Simulation summary

SrMgZn2In [Imm2]; DFT (r2SCAN); ε2^inter(0.5 eV): 49; ε2^inter(0.75 eV): 29; ε2^inter(1 eV): 17; ε2^inter(1.25 eV): 14; ε2^inter(1.5 eV): 15; ε2^inter(2 eV): 18
GaPd3Y2Ge4 [P-4m2]; DFT (r2SCAN); ε2^inter(0.5 eV): 48; ε2^inter(0.75 eV): 40; ε2^inter(1 eV): 28; ε2^inter(1.25 eV): 22; ε2^inter(1.5 eV): 22; ε2^inter(2 eV): 19
EuH2 [P63/mmc]; DFT (r2SCAN); ε2^inter(0.5 eV): 2.2; ε2^inter(0.75 eV): 4.7; ε2^inter(1 eV): 6.7; ε2^inter(1.25 eV): 9.5; ε2^inter(1.5 eV): 8.6; ε2^inter(2 eV): 3.8
ZnFe2 [Cmcm]; DFT (r2SCAN); ε2^inter(3 eV): 14; ε2^inter(5 eV): 5.9
AuMgCa4 [C2/c]; DFT (r2SCAN); ε2^inter(3 eV): 2.3; ε2^inter(5 eV): 3.2
LuAsSe [Pnma]; DFT (r2SCAN); ε2^inter(0.5 eV): 27; ε2^inter(0.75 eV): 29; ε2^inter(1 eV): 20; ε2^inter(1.25 eV): 27; ε2^inter(1.5 eV): 22; ε2^inter(2 eV): 13
Pt6PdW [P4/mmm]; DFT (r2SCAN); ε2^inter(0.5 eV): 97; ε2^inter(0.75 eV): 68; ε2^inter(1 eV): 65; ε2^inter(1.25 eV): 72; ε2^inter(1.5 eV): 75; ε2^inter(2 eV): 36
Zn7Au5 [C2/m]; DFT (r2SCAN); ε2^inter(3 eV): 8.9; ε2^inter(5 eV): 3.8
ScTaRu2 [Fm-3m]; DFT (r2SCAN); ε2^inter(3 eV): 23; ε2^inter(5 eV): 14
ordered Ba0.25Ca0.75Al2 [P3m1]; DFT (r2SCAN); ε2^inter(0.5 eV): 97; ε2^inter(0.75 eV): 64; ε2^inter(1 eV): 39; ε2^inter(1.25 eV): 29; ε2^inter(1.5 eV): 21; ε2^inter(2 eV): 17
Zn2Cu5Ni2 [Cm]; DFT (r2SCAN); ε2^inter(0.5 eV): 37; ε2^inter(0.75 eV): 30; ε2^inter(1 eV): 30; ε2^inter(1.25 eV): 26; ε2^inter(1.5 eV): 22; ε2^inter(2 eV): 16
Rh6Zr2C [Fm-3m]; DFT (r2SCAN); ε2^inter(3 eV): 30; ε2^inter(5 eV): 11
Ta6Ni16Si7 [Fm-3m]; DFT (r2SCAN); ε2^inter(0.5 eV): 90; ε2^inter(0.75 eV): 65; ε2^inter(1 eV): 37; ε2^inter(1.25 eV): 28; ε2^inter(1.5 eV): 20; ε2^inter(2 eV): 29
Pd5Ca2Ge2 [P4/mmm]; DFT (r2SCAN); ε2^inter(0.5 eV): 61; ε2^inter(0.75 eV): 44; ε2^inter(1 eV): 30; ε2^inter(1.25 eV): 33; ε2^inter(1.5 eV): 21; ε2^inter(2 eV): 17
SnPdRuMg [F-43m]; DFT (r2SCAN); ε2^inter(0.5 eV): 45; ε2^inter(0.75 eV): 33; ε2^inter(1 eV): 26; ε2^inter(1.25 eV): 22; ε2^inter(1.5 eV): 16; ε2^inter(2 eV): 13
V2Ni9Ag [P4/mmm]; DFT (r2SCAN); ε2^inter(0.5 eV): 52; ε2^inter(0.75 eV): 86; ε2^inter(1 eV): 70; ε2^inter(1.25 eV): 62; ε2^inter(1.5 eV): 64; ε2^inter(2 eV): 42
Mo8W [I4/mmm]; DFT (r2SCAN); ε2^inter(0.5 eV): 15; ε2^inter(0.75 eV): 19; ε2^inter(1 eV): 20; ε2^inter(1.25 eV): 18; ε2^inter(1.5 eV): 21; ε2^inter(2 eV): 30
ZnLa2Ge3 [Fmmm]; DFT (r2SCAN); ε2^inter(0.5 eV): 81; ε2^inter(0.75 eV): 56; ε2^inter(1 eV): 36; ε2^inter(1.25 eV): 29; ε2^inter(1.5 eV): 23; ε2^inter(2 eV): 14
Zn3Au5 [Cmmm]; DFT (r2SCAN); ε2^inter(3 eV): 8.1; ε2^inter(5 eV): 4.4
Ni4In [I4/m]; DFT (r2SCAN); ε2^inter(3 eV): 8.3; ε2^inter(5 eV): 9.2
PdCoLa4I2 [P2/m]; r2SCAN+rVV10; ε2^inter(0.5 eV): 21; ε2^inter(0.75 eV): 18; ε2^inter(1 eV): 17; ε2^inter(1.25 eV): 14; ε2^inter(1.5 eV): 14; ε2^inter(2 eV): 7.6
NbTi2As2 [P4/mbm]; DFT (r2SCAN); ε2^inter(3 eV): 14; ε2^inter(5 eV): 12
Fr3ZnF6 [Fm-3m]; DFT (r2SCAN); ε2^inter(0.5 eV): 0.16; ε2^inter(0.75 eV): 0.00; ε2^inter(1 eV): 0.59; ε2^inter(1.25 eV): 1.1; ε2^inter(1.5 eV): 0.44; ε2^inter(2 eV): 0.04
Cs2ScTe3 [Cmcm]; r2SCAN+rVV10; ε2^inter(0.5 eV): 0.00; ε2^inter(0.75 eV): 0.00; ε2^inter(1 eV): 0.09; ε2^inter(1.25 eV): 0.28; ε2^inter(1.5 eV): 0.37; ε2^inter(2 eV): 0.75